Computed values

## BaIrSb2 (space group R-3m)
r2SCAN+rVV10 results
mean interband ε″ (800–2500 nm): 14

## HfPd3 (space group R-3m)
DFT (r2SCAN) results
mean interband ε″ (800–2500 nm): 15

## Cu1 Pt4 W1 (space group #12)
DFT (r2SCAN) results
mean interband ε″ (800–2500 nm): 53

## Fe1 Ti1 Zn1 (space group #107)
DFT (r2SCAN) results
mean interband ε″ (800–2500 nm): 25

## Pd13 Tl9 (space group #164)
DFT (r2SCAN) results
mean interband ε″ (800–2500 nm): 51

## La3 Rh7 Sb4 (space group #12)
DFT (r2SCAN) results
mean interband ε″ (800–2500 nm): 37

## B2 Cr1 Ru5 Sc2 (space group #127)
DFT (r2SCAN) results
mean interband ε″ (800–2500 nm): 40

## Co2 Ga1 Ge1 (space group #123)
DFT (r2SCAN) results
mean interband ε″ (800–2500 nm): 17

## Au2 Pt7 Y3 (space group #166)
DFT (r2SCAN) results
mean interband ε″ (800–2500 nm): 50

## Ag3 Ba2 Bi4 In1 (space group #115)
r2SCAN+rVV10 results
mean interband ε″ (800–2500 nm): 15

## B1 Co2 P1 Y1 (space group #107)
DFT (r2SCAN) results
mean interband ε″ (800–2500 nm): 25

## Ag5 Ir1 La6 (space group #65)
DFT (r2SCAN) results
mean interband ε″ (800–2500 nm): 29

## Pd3 Sb4 Sr2 Zn1 (space group #115)
DFT (r2SCAN) results
mean interband ε″ (800–2500 nm): 27

## Sr2Mg2In3 (space group Cmcm)
DFT (r2SCAN) results
mean interband ε″ (800–2500 nm): 21

## Ni2 Rh2 W1 (space group #12)
DFT (r2SCAN) results
mean interband ε″ (800–2500 nm): 61

## Al1 Pt6 Rh1 (space group #123)
DFT (r2SCAN) results
mean interband ε″ (800–2500 nm): 57